r2SCAN+rVV10 run on CoSbSe3 (Pnma) finished: E_hull = 24 meV atom⁻¹, cohesive energy (E_coh) = 3.48 eV atom⁻¹, ρ = 6.51 g/cc, heat of formation with spin-orbit effects included = -0.301 eV atom⁻¹
DFT (r2SCAN) run on ZrPd2Zn2 (C2/m, monoclinic) finished: density of states at the Fermi energy = 0.42 per eV per atom
DFT (r2SCAN) run on CBTS (BaCu2SnS4) (P3121, trigonal), temperature: 300 K finished: frequency at 50% cumulative lattice thermal conductivity for 100 nm grains = 39 cm-1, frequency at 90% cumulative lattice thermal conductivity for 100 nm grains = 61 cm-1
r2SCAN + SOC run on ScTiNi14 (P4/mmm) finished: m_orb(Sc) for M ∥ c = -0.001 μ_B, m_orb(Ti) for M ∥ c = -0.005 μ_B, m_orb(Sc) for M ∥ a = -0.003 μ_B, m_orb(Ti) for M ∥ a = -0.006 μ_B
DFT (r2SCAN) run on CaYZn4 (Immm, orthorhombic) finished: minimum Zn–Zn interatomic distance = 2.56 Å, closest Ca–Zn contact distance = 3.08 Å, closest Y–Zn contact distance = 3.09 Å
DFT (PBEsol) run on NaMn3O6 (C2/m) finished: theoretical electronic band gap = 0.00 eV
DFT (r2SCAN) run on FePt5 (C2/m, monoclinic) finished: volume per atom = 14.9 Å³ per atom
hybrid DFT (HSE06) run on BaSiP2O8 (C2/m, monoclinic) finished: theoretical electronic band gap = 7.43 eV
DFT (r2SCAN) run on Ba4AsS2 (Cmcm, orthorhombic), NSP calculation finished: volume per atom = 36.7 Å³ per atom
r2SCAN+rVV10 run on Tl2BeSnSe4 (I-4, tetragonal) finished: occupation n_4p per Se atom = 4.5, VBM-referenced center of mass of the occupied Se 4p partial DOS = -2.41 eV
SevenNet-l3i5 (machine-learned potential) run on (10-10)-oriented CaAg2In surface (P63/mmc, hexagonal), 4.1 Å thick layer finished: surface energy = 0.79 J/m^2
r2SCAN+rVV10 run on Nb3SBrCl6 (P3m1, trigonal) finished: formation energy = -1.59 eV atom⁻¹